Computed values

formula  space group  case  theory  remark  result
HfOs/6H-SiC(000-1)  -  -  r²SCAN  -  interface energy E_int 2.63 J/m²
AgAu9Cu2  No. 123  -  r²SCAN  -  Fermi-level DOS including spin-orbit effects 0.28 per eV per atom
Cu3VSe4  P-43m  Se vacancy, in the growth that favours it most  r2SCAN with HSE06 band edges  further charges may be stable  formation energy with the Fermi level at midgap 2.64 eV
AlRh3(100) surface  No. 139  3.8 Å thick layer  r²SCAN  -  γ_surf 2.46 J/m²
V4W  No. 166  -  r²SCAN  -  reflectance trough wavelength 430 nm; reflectivity at the bottom of the spectral dip 52 %
AuBa4Se3  No. 221  -  HSE  -  calculated Eg 0.00 eV
B13Fe56Ni20P11 metallic glass  -  -  r²SCAN  a learned potential made the glass  mass density 7.369 g/cm^3; CN_avg 12.045; average bond length 2.476 Å; formation energy per atom -0.093 eV/atom
Na4GaCl5  C2/m  -  DFT-LDA  -  calculated Eg 3.54 eV
Br3ClPdTl2  No. 38  -  r2SCAN+rVV10  -  energy offset between the first and second valence bands 0.55 eV
Al3GaO6  No. 2  aluminum 2p core state, reference: aluminium, in space group 225  r²SCAN  -  core-level-to-VBM binding energy difference 72.26 eV; core-level shift -0.44 eV; initial-state component of the XPS chemical shift -2.95 eV; final-state relaxation component of ΔBE 2.51 eV
Ga9In3O17  No. 194  -  HSE  -  calculated Eg 2.47 eV
BiF6Rh  No. 148  -  r²SCAN  has imaginary modes  minimum phonon frequency (negative if imaginary) -24 cm-1; phonon cut-off frequency ν_max 592 cm-1; ωLO,max at Γ 581 cm-1
Co3Ge2PtSi2Zr2  No. 25  superlattice period 1 + 1  MACE-MPA-0 (machine-learned potential)  -  modulus of rigidity (Hill average) 58.02 GPa; VRH-averaged elastic modulus E 157.0 GPa; highest Γ-point phonon frequency of the simulation cell 422.8 cm-1; VRH Poisson's ratio 0.353; longitudinal wave speed cL in a polycrystal 5.493 km/s; S-wave velocity of the polycrystalline material 2.617 km/s
LiSbSn2Te4  No. 10  -  r2SCAN+rVV10  -  real dielectric function ε1(633 nm) -10; imaginary relative permittivity (2nk) at 633 nm 27
TaRh2  Pnma  at 600 K  r²SCAN  -  cutoff frequency for 50% of the phonon heat transport 69 cm-1; cutoff frequency for 90% of the phonon heat transport 164 cm-1
CH10AlFN2O6P2  No. 63  carbon-site vacancy, at the chemical potentials of the host's decomposition phases  r2SCAN+rVV10 with HSE06 band edges  further charges may be stable  formation energy with the Fermi level at midgap 2.16 eV